Ba4PI5 in C2/m
functional: PET-OMAD-S (machine-learned potential)
unit cell volume: 921.9 Å³
number of atoms in the cell: 20

BaSrB2O5 in I4/mcm
functional: r²SCAN
volume of the unit cell (36 atoms): 455.8 Å³
volume per atom: 12.66 Å³